Computed values

compound, space group, theory, unit-cell volume [Å³], number of formula units Z, volume per atom [Å³]
AsBInSb, "Pmm2, no. 25", GGA-PBEsol, 90.25, 1, 22.56